{"compound": "monoclinic CaNa2Se4U", "space_group": "No. 10", "method": "r²SCAN+rVV10", "mean electron mass [m_e]": 3.00}
{"compound": "CsK2Fe3(P2O7)2Cl", "space_group": "P-1", "method": "r²SCAN+U", "mean field temperature [K]": 51, "Curie Weiss temperature [K]": -27, "magnon bandwidth [meV]": 6.8, "fastest magnon speed [km/s]": 1.8, "slowest magnon speed [km/s]": 0.11}
{"compound": "(010) monoclinic SSe2Zn3 surface", "space_group": "No. 9", "system": "5.9 Å thin film", "method": "LDA", "surface ionization energy [eV]": 6.0}
{"compound": "film of Mo(110) on LiF(110)", "method": "r²SCAN+rVV10 with HSE06 band edges", "electron barrier [eV]": 5.15}
{"compound": "orthorhombic AlAs2In3NP", "space_group": "No. 38", "method": "PBEsol", "density of states within about 0.4 eV of the Fermi level [states/eV per atom]": 0.181, "energy of mixing from Al4NPAs2 and In4NPAs2 in the Amm2 structure [meV/atom]": 57.89}
{"compound": "monoclinic Bi10O24Se3", "space_group": "No. 5", "method": "r2SCAN", "gap slope with pressure [meV/GPa]": -24.7, "computed gap slope with log volume [eV]": 1.60, "computed least direct gap slope with log volume [eV]": 1.31, "hydrostatic bulk modulus [GPa]": 65.0}
{"compound": "cubic LaSb(100) on a fcc Rh(111) substrate", "method": "r²SCAN+rVV10", "work of separation [J/m²]": 2.74, "shortest distance across [Å]": 2.62, "contact potential [eV]": -1.42}
{"compound": "Ac3O4At", "space_group": "P4/mmm", "method": "r2SCAN", "electrons per atom (filled shells, At 6p)": 5.2, "band centre from the valence band top (filled shells, At 6p) [eV]": -1.85}
{"compound": "trigonal ordered Ga0.5Al0.5N", "space_group": "No. 156", "method": "r2SCAN", "mean static permittivity": 8.9, "mean polar phonon [meV]": 101, "mean phonon [meV]": 59}
{"compound": "rhombohedral ordered RbBr0.5Cl0.5", "space_group": "No. 166", "method": "r²SCAN+rVV10", "electron density of states mass [m_e]": 0.40, "effective density of conduction states at 300 K [per cm³]": 6.4e+18, "distance to the next conduction band [eV]": 2.28, "hole mass [m_e]": 5.4, "hole density of states mass [m_e]": 7.8, "effective density of valence states at 300 K [per cm³]": 5.5e+20}
{"compound": "monoclinic Al7As6InP2", "space_group": "No. 6", "system": "lead atom occupying an aluminum lattice site (site 6 of 7), substitution level 1/14", "method": "r²SCAN+rVV10", "substitution energy [eV]": 2.3}
{"compound": "orthorhombic Ag2SrZn", "space_group": "No. 62", "method": "r2SCAN", "interband ε2 (0.5 eV)": 73, "interband ε2 (0.75 eV)": 46, "interband ε2 (1 eV)": 32, "interband ε2 (1.25 eV)": 23, "interband ε2 (1.5 eV)": 21, "interband ε2 (2 eV)": 14}